Computed values

According to r²SCAN, Zn13Cu3 (Amm2) has a reflectance (450 nm) of 74 %, a reflectance (550 nm) of 68 %, a reflectance (633 nm) of 63 % and a reflectance (650 nm) of 62 %.

At the r²SCAN level, Sn5Pd2Mg4 (P2/m) shows a reflectance (450 nm) of 75 %, a reflectance (550 nm) of 79 %, a reflectance (633 nm) of 79 % and a reflectance (650 nm) of 79 %.

At the r2SCAN with HSE06 band edges level, N on O's site in Ba3ZnNb2O9 (P-3m1) (site 6i at 0.17 0.83 0.68) (remark: further charges may be stable) shows a transition level below conduction band (+3/+2) of 3.14 eV, a transition level above valence band (+2/-1) of 1.70 eV and a transition level below conduction band (+2/-1) of 2.65 eV.

According to r²SCAN, AlLuSi (Cmcm) has an electrons per atom (filled shells, Si 3p) of 3.0 and a band centre from the Fermi level (filled shells, Si 3p) of -3.28 eV.

According to r2SCAN+rVV10, a cubic ScAs(100)/trigonal Cs2PtC2(10-10) stack (remark: this method failed a lab check: work of separation) has a work of separation of 0.38 J/m².

At the r2SCAN with HSE06 band edges level, a Zn_Cu center in tetragonal copper(I) sulfide (in the growth regime where the defect forms most readily) shows a formation energy with Fermi level at valence band top (charge +1) of 0.33 eV, a formation energy with Fermi level at valence band top (charge 0) of 2.05 eV and a formation energy with Fermi level at valence band top (charge -1) of 3.81 eV.

According to HSE, Li8TaO6 (P-1) has a calculated band gap of 1.72 eV.

According to r²SCAN, Er4Na5Si4O16F (I-4) (evaluated at temperature T = 300 K) has a frequency below which heat is carried in 100 nm grains (50%) of 56 cm-1 and a frequency below which heat is carried in 100 nm grains (90%) of 227 cm-1.

According to r2SCAN+rVV10, PaTlI6 (C2/m) has a hole mass (along [101]) of 0.57 m_e, a hole mass (along b) of 1.9 m_e and a hole mass (at 3° from [10−1]) of 2.1 m_e.

At the r²SCAN level, CuYCaSi3 (Fmmm) shows a field gradient Vzz (Cu) of 1.48 ×10²¹ V/m², a field gradient's asymmetry (Cu) of 0.41, a quadrupole coupling size (Cu) of 7.85 MHz and a highest NQR line (Cu) of 4.03 MHz.

At the MS0 level, Sn3Pd8 (C2/m) shows a density of states within about 0.4 eV of the Fermi level of 0.412 states/eV per atom.

At the r²SCAN level, Sn2PtBaSi (I4mm) shows a mean Bader charge (Ba) of 1.26 e, a mean Bader charge (Pt) of -1.45 e, a mean Bader charge (Sn) of 0.19 e and a mean Bader charge (Si) of -0.19 e.

At the r2SCAN+U level, VSc2MnO6 (P1) shows an electron mass (at 21° from c) of 12 m_e, an electron mass (at 23° from [1−10]) of 25 m_e and an electron mass (at 10° from [11−1]) of 41 m_e.

According to r2SCAN with HSE06 band edges, a V_F center in In2CaF8 (C2/m) (Wyck. 4i, x/a = 0.19, y/b = 0, z/c = 0.81) has a zero phonon line (hole capture at charge 0) of 5.70 eV, a relaxation energy (hole capture at charge 0) of 2.01 eV, a mean phonon energy (hole capture at charge 0) of 42 meV, a lower bound on the Huang Rhys factor (hole capture at charge 0) of 47.4, a classical barrier to nonradiative capture (hole capture at charge 0) of 1.69 eV and an emission peak if radiative (hole capture at charge 0) of 3.69 eV.

At the r²SCAN level, FeNbGe (P4/nmm) shows a colour CIELAB (L*) of 79, a colour CIELAB (a*) of -1, a colour CIELAB (b*) of 4 and a colour CIELAB (C*) of 4.

At the r2SCAN+SOC level, electrons in ZnSr2TeO6 (C2/m) shows a Seebeck coefficient at 600 K (doping 1e+18 per cm³) of -453 μV/K, a Seebeck coefficient at 600 K (doping 1e+19 per cm³) of -259 μV/K and a Seebeck coefficient at 600 K (doping 1e+20 per cm³) of -97 μV/K.

At the optB88-vdW level, Au4BaSb (F-43m) shows a density of states within about 0.2 eV of the Fermi level of 0.348 states/eV per atom.

According to r²SCAN, Ca4O3F2 (C2/m) has an electron Frohlich coupling of 2.68, an electron polaron binding of 180 meV, an electron polaron mass of 0.98 m_e, a hole Frohlich coupling of 6.80 and a mean longitudinal polar phonon of 65 meV.

At the r2SCAN with HSE06 band edges level, a V_B center in MgSrB2O5 (P2_1/c) (Wyck. 4e, frac. coords [0.18, 0.09, 0.43]) shows a unpaired electrons (charge +2) of 1, a unpaired electrons (charge +1) of 0.00, a unpaired electrons (charge 0) of 1, a unpaired electrons (charge -1) of 0.00, a unpaired electrons (charge -2) of 1 and a unpaired electrons (charge -3) of 0.00.

According to r²SCAN, AlRuTi6C4 (P-6m2) (remark: doubtful) has a resistivity from phonons at 300 K (in the basal plane) of 24.27 μΩ cm, a resistivity from phonons at 300 K (along c) of 75.64 μΩ cm, an electron-phonon coupling constant λ of 0.384 and an electrons' mean free path at 300 K of 8.027 nm.

At the r2SCAN+rVV10 level, a cubic Pd(100)/orthorhombic Bi2GeO5(110) stack (remark: this method failed a lab check: work of separation) shows a work of separation of 1.26 J/m².

At the optPBE-vdW level, a B_N× center (next to 1 B) in Al6GaBN8 (F-43m) (32-atom supercell, referenced to the pure elements) (remark: doubtful: it includes the strain energy of another functional's geometry) shows a defect formation energy of 5.70 eV.

At the LDA (VWN) level, SbGaO3 (Cm) shows a calculated band gap of 2.37 eV.

According to r²SCAN, RhZrSc4 (P4/mmm) has a volume of 21.9 Å³ per atom.

According to r2SCAN+rVV10, Y2Se2S(011) (Immm) (outermost layer Se, subsurface Y) has a calculated gap at face of 1.40 eV.

According to r²SCAN, GaCa2Si (P2_1/m) has a wavelength (dip in reflectance) of 490 nm and a reflectance (dip in reflectance) of 38 %.

At the HSE level, interstitial H in CuHg2AlSe4 (I-4) shows a transition level above valence band (+1/0) of 0.87 eV and a transition level below conduction band (+1/0) of 0.00 eV.

According to r²SCAN, CuCrSrAs2 (I-4m2) has a permittivity at 633 nm (ε1) of 7.7 and a permittivity at 633 nm (ε2) of 7.6.

At the r²SCAN level, LuMg4La3 (P4/mmm) (biaxially strained by +2.25% in the (001) plane) shows a strain normal to the (001) plane of -2.832 %.

According to HSE, GaCsCl3 (P-1) has a calculated band gap of 5.03 eV.

At the PBE0 level, GdNO5H2 (P2_1) (cell and ions relaxed in r2SCAN+rVV10) shows a calculated band gap of 6.35 eV.

At the r²SCAN level, NbVMoFe (F-43m) shows an interband ε2 (3 eV) of 25 and an interband ε2 (5 eV) of 14.